DFT results

compound  symmetry  case  theory  result  experimental value
B2 YAu  -  -  DFT-r2SCAN  elastic modulus C44 34.80 GPa; orientationally averaged unscreened plasma frequency 5.524 eV; direction-averaged ρλ 12.27 10⁻¹⁶ Ω m²; Poisson's ratio (Voigt–Reuss–Hill average) 0.346; aggregate compressional wave velocity VP 3.664 km s⁻¹; speed of sound (shear waves, polycrystal) 1.776 km s⁻¹  -
AlB2-type niobium diboride  -  +2% biaxial strain in the (11-20) plane  CHGNet 0.3.0 (machine-learned potential)  softest optical mode frequency at q = 0 (negative if unstable) -109.6 1/cm  -
intermetallic NbBe2  P63/mmc  -  DFT-r2SCAN  ρ_calc 5.31 g/cm3; energy relative to competing phases 16 meV atom⁻¹; crystal binding energy relative to isolated atoms 4.89 eV per atom; DOS(EF) 0.45 per eV per atom  NbBe2 (Fd-3m): density 5.279 g/cm³ (X-ray density)
(110) gamma-cuprous bromide surface  F-43m  7.9 Å film  RPBE  theoretical band gap 1.57 eV  bulk CuBr (cubic, F-43m): band gap 2.94 eV (300 K, direct)
intermetallic Cs3AuSn4  P-4m2  -  DFT-r2SCAN  cell volume per atom 44.8 Å3/atom  -
LiGeP  P63mc  -  DFT-HSE06  theoretical minimum direct energy gap 2.06 eV  -
NiH  Fm-3m  -  DFT-r2SCAN  ρ_calc 7.96 g/cm3; energy relative to competing phases 5 meV atom⁻¹; crystal binding energy relative to isolated atoms 3.50 eV per atom; DOS(EF) 0.37 per eV per atom  -
Hf2WB6  R-3m  -  DFT-r2SCAN  E_f -0.75 eV per atom  -